First-principles data

With DFT (r2SCAN), we obtain for CoPa2ZrS5 in Cmc21 a states at the Fermi level of 0.39 per eV per atom. Calculations on GaAu3Mn in No. 11 with SevenNet-0 (machine-learned potential) yield a shear modulus (Hill average) of 7.69 GPa, a Young's modulus (Hill average) of 22.52 GPa, a Poisson's ratio (Hill average) of 0.465, a longitudinal speed of sound in a polycrystal of 2.891 km/s, a transverse speed of sound in a polycrystal of 0.745 km/s and an elastic Debye temperature of 98.15 K. With DFT (r2SCAN), we obtain for Ag2BaSiSeS3 in No. 1 a largest longitudinal e of 0.20 C/m², a largest longitudinal d of 4.7 pC/N, a largest shear d of 13.1 pC/N, a size of hydrostatic d of 2.3 pC/N, a largest longitudinal g of 43.4 mV m/N and a largest thickness coupling k2 of 0.6 %. With r²SCAN+U and HSE06, we obtain for CrCo3Se4 in No. 215 a largest longitudinal e of 1.00 C/m², a largest longitudinal d of 22.0 pC/N, a largest shear d of 33.9 pC/N, a size of hydrostatic d of 16.2 pC/N, a largest longitudinal g of 122 mV m/N and a largest thickness coupling k2 of 10.9 %.